First-principles data

With DFT-PBEsol, we obtain for cubic zirconium cobalt bismuth antimonide (Zr<sub>4</sub>Co<sub>4</sub>Bi<sub>3</sub>Sb) (space group P-43m) a volume of the unit cell of 228.7 Å³ and a number of formula units Z of 1.

Calculations on SnGeS2 (space group Pmc21) with rVV10 yield a conventional cell volume of 192.3 Å³ and a number of formula units Z of 2.

Calculations on Sr2InAl7 (space group P-4m2) with DFT-r2SCAN yield a volume of the conventional unit cell of 230.4 Å³ and a number of formula units Z of 1.

Calculations on hexagonal SrPdCd<sub>4</sub> intermetallic (space group P-6m2) with DFT-PBEsol yield a unit cell volume of 136.1 Å³ and a number of formula units Z of 1.

With PET-OMat-S (machine-learned potential), we obtain for WMoCo6 (space group P-6m2) a cell volume of 91.82 Å³, a number of formula units Z of 1 and a volume per atom of 11.48 Å³.

Calculations on tetragonal VMn<sub>2</sub> intermetallic (space group I4/mmm) with DFT (LDA) yield a volume of the conventional unit cell (6 atoms) of 64.66 Å³ and a volume per atom of 10.78 Å³.

With HSEsol, we obtain for orthorhombic cadmium aluminum selenide (CdAl<sub>2</sub>Se<sub>4</sub>) (space group Amm2) a unit cell volume (14 atoms) of 356.6 Å³ and a volume per atom of 25.47 Å³.

With DFT-r2SCAN, we obtain for monoclinic La<sub>3</sub>Lu<sub>5</sub>Pd<sub>4</sub> intermetallic (space group Pm) a volume of the unit cell (12 atoms) of 307.7 Å³ and a volume per atom of 25.64 Å³.